crystal	space group	theory	real permittivity ε′ at 633 nm	imaginary part of the dielectric constant at a wavelength of 633 nm
rhombohedral BaNiPdGa	R3m, No. 160	r2SCAN meta-GGA	-4.0	12
tetragonal LaSbS	P4/nmm, No. 129	r2SCAN+rVV10	1.6	5.0
monoclinic Au$_{3}$GeSb	C2/m, No. 12	r2SCAN meta-GGA	-9.9	29
tetragonal CoRhGa$_{2}$	P4/mmm, No. 123	r2SCAN meta-GGA	1.8	16
orthorhombic CaIr$_{6}$In$_{6}$	Immm, No. 71	r2SCAN meta-GGA	-0.84	17
orthorhombic Nb$_{12}$PtZn$_{3}$	Pmmm, No. 47	r2SCAN meta-GGA	-6.7	29
rhombohedral Sc$_{2}$AsS	R-3m, No. 166	r2SCAN meta-GGA	5.3	5.3
Sr2RhCu3Ga4	P-4m2	r2SCAN meta-GGA	-14	14
hexagonal Sb$_{2}$Te	P-3m1, No. 164	r2SCAN+rVV10	-12	54
orthorhombic La$_{2}$Ru$_{3}$	Fdd2, No. 43	r2SCAN meta-GGA	3.1	31
CuAu-I-type MnPt	-	r2SCAN meta-GGA	6.3	58
orthorhombic YSc$_{5}$Ir$_{6}$	Cmmm, No. 65	r2SCAN meta-GGA	-9.4	11
orthorhombic CaAlGe	Pnma, No. 62	r2SCAN meta-GGA	3.6	17
monoclinic Ag$_{5}$SbSe$_{5}$	C2/m, No. 12	r2SCAN meta-GGA	6.9	9.0
orthorhombic La$_{3}$RhAg	Cmcm, No. 63	r2SCAN meta-GGA	-5.0	17
tetragonal Ta$_{3}$Si$_{2}$	P4/mbm, No. 127	r2SCAN meta-GGA	-0.54	22
tetragonal Ba$_{5}$Pd$_{2}$Au	I4/mcm, No. 140	r2SCAN meta-GGA	-6.6	12
orthorhombic Sc$_{2}$HfIr$_{3}$	Cmmm, No. 65	r2SCAN meta-GGA	-3.8	15
Ba2Ni2Al	C2/c	r2SCAN meta-GGA	-3.3	16
Ba2IrGa7	P-4m2	r2SCAN meta-GGA	-9.3	21
monoclinic MgAg$_{5}$Ga$_{6}$	C2/m, No. 12	r2SCAN meta-GGA	-27	16
orthorhombic AgAu$_{6}$Ga	Amm2, No. 38	r2SCAN meta-GGA	-16	9.0
monoclinic Ca$_{5}$Ag$_{2}$N$_{2}$	C2/m, No. 12	r2SCAN+rVV10	1.4	13
Ag2MgGaTe4	I-4	r2SCAN+rVV10	6.2	0.96